Simulation summary

- MnZn₄Se₅ (space group #8): r2SCAN and PBEsol+U (remark: signs depend on the cell's orientation) piezoelectric modulus d31 0.0 pC/N, piezoelectric modulus d32 0.1 pC/N, piezoelectric modulus d33 -0.1 pC/N, piezoelectric modulus d35 -0.7 pC/N
- Mg3TeSe2 (space group Cc): r2SCAN+rVV10 and r2SCAN (remark: signs depend on the cell's orientation) piezoelectric modulus d31 2.6 pC/N, piezoelectric modulus d32 2.6 pC/N, piezoelectric modulus d33 -5.2 pC/N, piezoelectric modulus d35 -0.2 pC/N
- Sn₂CdBeAs₄ (space group #121): r2SCAN+rVV10 and r2SCAN (remark: signs depend on the cell's orientation) piezoelectric modulus d14 -0.3 pC/N, piezoelectric modulus d36 1.9 pC/N
- half-Heusler PtHoSb: r2SCAN (remark: signs depend on the cell's orientation) piezoelectric modulus d14 6.1 pC/N
- IrSi₃As₂ (space group #1): r2SCAN (remark: signs depend on the cell's orientation) piezoelectric modulus d21 0.4 pC/N, piezoelectric modulus d22 -0.6 pC/N, piezoelectric modulus d23 0.2 pC/N, piezoelectric modulus d24 0.5 pC/N, piezoelectric modulus d25 -0.1 pC/N, piezoelectric modulus d26 -0.3 pC/N
- lanthanum hafnium oxynitride (LaHfO₂N) (space group #24): r2SCAN (remark: signs depend on the cell's orientation) piezoelectric modulus d14 -2.1 pC/N, piezoelectric modulus d25 -3.6 pC/N, piezoelectric modulus d36 -9.6 pC/N
- Zn3Al2Se6 (space group R3): r2SCAN (remark: signs depend on the cell's orientation) piezoelectric modulus d11 0.9 pC/N, piezoelectric modulus d14 1.0 pC/N, piezoelectric modulus d15 -2.8 pC/N, piezoelectric modulus d22 0.0 pC/N, piezoelectric modulus d31 -1.0 pC/N, piezoelectric modulus d33 0.6 pC/N
- Rb₂TeSe₂ (space group #36): r2SCAN+rVV10 and r2SCAN (remark: signs depend on the cell's orientation) piezoelectric modulus d15 33.0 pC/N, piezoelectric modulus d24 -2.1 pC/N, piezoelectric modulus d31 10.2 pC/N, piezoelectric modulus d32 -2.9 pC/N, piezoelectric modulus d33 14.4 pC/N
- ZrV3O9 (space group Cc): r2SCAN+U and HSE06 (remark: signs depend on the cell's orientation) piezoelectric modulus d31 -2.3 pC/N, piezoelectric modulus d32 -2.6 pC/N, piezoelectric modulus d33 1.9 pC/N, piezoelectric modulus d35 -0.1 pC/N
- Cu₂BaF₈ (space group #5): r2SCAN (remark: signs depend on the cell's orientation) piezoelectric modulus d34 0.7 pC/N, piezoelectric modulus d36 -13.1 pC/N
- AuCaSrSb (space group #216): r2SCAN+rVV10 and r2SCAN (remark: signs depend on the cell's orientation) piezoelectric modulus d14 -2.4 pC/N
- MnGa2TeSe3 (space group P1): r2SCAN+rVV10 and PBEsol+U (remark: signs depend on the cell's orientation) piezoelectric modulus d11 1.3 pC/N, piezoelectric modulus d12 -0.7 pC/N, piezoelectric modulus d13 -0.5 pC/N, piezoelectric modulus d14 -1.5 pC/N, piezoelectric modulus d15 -0.8 pC/N, piezoelectric modulus d16 -0.1 pC/N